Calculated properties

r2SCAN meta-GGA run on monoclinic Hf2NbO6 [#14] finished: unit cell volume = 409.3 Å³, number of formula units Z = 4
r2SCAN meta-GGA run on tetragonal CuOSeY [#129] finished: unit cell volume = 131.0 Å³, number of formula units Z = 2
PET-MAD-S 1.6 (machine-learned potential) run on monoclinic As2CdGe [#5] finished: unit cell volume = 203.2 Å³, number of formula units Z = 2
SevenNet-l3i5 (machine-learned potential) run on SrGaF5 [C2/c] finished: unit cell volume (Z = 4) = 452.8 Å³